First-principles data

When Si on Ga's site next to interstitial F in wurtzite GaN (space group P63mc) is calculated with r2SCAN (remark: F_i can rearrange into a lower defect), the pair binding energy (positive means attraction) for Si_{Ga} (q = +1) + F_{i} (q = -1) ⇌ (Si_{Ga}-F_{i}) (q = 0) is 0.44 eV. When ordered CaMg0.5Zn0.5 (space group P4/mmm, #123) is calculated with r2SCAN, the hyperbolic bandwidth is 0.00 eV and the interband ε2 averaged over 800–2500 nm is 7.4. We ran r2SCAN on Zr3Ir2PdZn3 (space group P-62m, #189) and found that its compression modulus is 157 GPa. We ran rev-vdW-DF2 on CsSrCO3F (space group P-6m2, #187) (biaxial ε∥ = -3%, (11-20) plane) and found that its calculated Eg is 4.12 eV. We ran r2SCAN on Pb2AlTaO6 (space group Fm-3m) (-3% biaxial strain in the (001) plane) and found that its total energy per atom referenced to zero strain is 23.90 meV per atom and its mean in-plane stress σ∥ (positive = tensile) is -10.89 GPa. We ran r2SCAN on CuCdGaS3 (space group Cm, #8) and found that its compression modulus is 74 GPa. We ran Boltzmann equation in the hybrid HSE06 on BaRh2SnO6 (space group Cmcm, #63) (temperature: 300) and found that its mean phonon thermal conductivity at 300 K from Boltzmann transport with the HSE06 hybrid functional is 12.32 W/(m K), its κL along the lowest-κL direction (HSE06, 300 K) is 3.33 W/(m K), its lattice thermal conductivity anisotropy κ_max/κ_min at 300 K (HSE06) is 5.3, its mean phonon Γ/ω (HSE06, 300 K) is 0.8 % and its proportion of lattice thermal conductivity due to interband phonon tunnelling at 300 K (Boltzmann transport, HSE06) is 2.12 %. When Fe3BO6 (space group Pnma) is calculated with r2SCAN+U, the single-axis rms displacement u_rms (Fe, 298 K) is 0.064 Å, the single-axis rms displacement u_rms (B, 298 K) is 0.064 Å and the single-axis rms displacement u_rms (O, 298 K) is 0.069 Å.